- MnTiVSe4 (Cm): r²SCAN bulk over shear modulus 1.65, longitudinal sound speed 4.46 km/s, transverse sound speed 2.58 km/s, mean sound speed 2.87 km/s, Debye temperature 313 K, minimum lattice thermal conductivity 0.72 W/(m K)
- KCo(HCO₂)₃ (No. 15): r2SCAN+U bulk over shear modulus 1.93, longitudinal sound speed 4.60 km/s, transverse sound speed 2.55 km/s, mean sound speed 2.84 km/s, Debye temperature 372 K, minimum lattice thermal conductivity 1.0 W/(m K)
- Fe₂GeSi (No. 123): r²SCAN (remark: metallic, and in good metals electrons carry most of the heat) bulk over shear modulus 2.77, longitudinal sound speed 6.58 km/s, transverse sound speed 3.24 km/s, mean sound speed 3.64 km/s, Debye temperature 489 K, minimum lattice thermal conductivity 1.5 W/(m K)
- MgS₂O₇ (No. 2): r²SCAN bulk over shear modulus 1.73, longitudinal sound speed 5.18 km/s, transverse sound speed 2.96 km/s, mean sound speed 3.29 km/s, Debye temperature 412 K, minimum lattice thermal conductivity 1.1 W/(m K)
- BiIrTi (No. 216): r²SCAN bulk over shear modulus 2.92, longitudinal sound speed 4.27 km/s, transverse sound speed 2.07 km/s, mean sound speed 2.32 km/s, Debye temperature 253 K, minimum lattice thermal conductivity 0.62 W/(m K)
- Ba4InIrO8 (Cmmm): r²SCAN bulk over shear modulus 2.15, longitudinal sound speed 4.87 km/s, transverse sound speed 2.61 km/s, mean sound speed 2.91 km/s, Debye temperature 342 K, minimum lattice thermal conductivity 0.87 W/(m K)
- FeGe(BO3)2 (P-1): r2SCAN+U bulk over shear modulus 2.27, longitudinal sound speed 7.88 km/s, transverse sound speed 4.15 km/s, mean sound speed 4.64 km/s, Debye temperature 666 K, minimum lattice thermal conductivity 2.1 W/(m K)
- Sr₃SbBO₃ (No. 194): r²SCAN bulk over shear modulus 1.49, longitudinal sound speed 5.00 km/s, transverse sound speed 2.98 km/s, mean sound speed 3.30 km/s, Debye temperature 355 K, minimum lattice thermal conductivity 0.80 W/(m K)
- MgNbNi2Sn2 (R3m): r²SCAN (remark: metallic, and in good metals electrons carry most of the heat) bulk over shear modulus 2.07, longitudinal sound speed 5.11 km/s, transverse sound speed 2.77 km/s, mean sound speed 3.09 km/s, Debye temperature 350 K, minimum lattice thermal conductivity 0.86 W/(m K)
- SnRh₂Sc₃ (No. 123): r²SCAN (remark: metallic, and in good metals electrons carry most of the heat) bulk over shear modulus 2.37, longitudinal sound speed 4.97 km/s, transverse sound speed 2.58 km/s, mean sound speed 2.89 km/s, Debye temperature 324 K, minimum lattice thermal conductivity 0.80 W/(m K)
- NiMo₂TiP₄ (No. 164): r²SCAN (remark: metallic, and in good metals electrons carry most of the heat) bulk over shear modulus 1.67, longitudinal sound speed 7.41 km/s, transverse sound speed 4.28 km/s, mean sound speed 4.75 km/s, Debye temperature 585 K, minimum lattice thermal conductivity 1.5 W/(m K)
- Sc(OH)I2·5H2O (P-1): r2SCAN+rVV10 bulk over shear modulus 2.61, longitudinal sound speed 3.15 km/s, transverse sound speed 1.59 km/s, mean sound speed 1.78 km/s, Debye temperature 226 K, minimum lattice thermal conductivity 0.64 W/(m K)
- Ir₃RhNb₂ (No. 65): r²SCAN (remark: metallic, and in good metals electrons carry most of the heat) bulk over shear modulus 2.18, longitudinal sound speed 5.51 km/s, transverse sound speed 2.94 km/s, mean sound speed 3.28 km/s, Debye temperature 395 K, minimum lattice thermal conductivity 1.0 W/(m K)
- SmOs2 (P63/mmc): r²SCAN (remark: metallic, and in good metals electrons carry most of the heat) bulk over shear modulus 5.01, longitudinal sound speed 4.13 km/s, transverse sound speed 1.64 km/s, mean sound speed 1.86 km/s, Debye temperature 210 K, minimum lattice thermal conductivity 0.59 W/(m K)
- RhMnSb₆ (No. 12): r2SCAN+rVV10 (remark: metallic, and in good metals electrons carry most of the heat) bulk over shear modulus 1.51, longitudinal sound speed 4.19 km/s, transverse sound speed 2.49 km/s, mean sound speed 2.75 km/s, Debye temperature 278 K, minimum lattice thermal conductivity 0.59 W/(m K)
- Mg3Cu3Ga8 (Immm): r²SCAN (remark: metallic, and in good metals electrons carry most of the heat) bulk over shear modulus 2.14, longitudinal sound speed 4.61 km/s, transverse sound speed 2.47 km/s, mean sound speed 2.76 km/s, Debye temperature 324 K, minimum lattice thermal conductivity 0.83 W/(m K)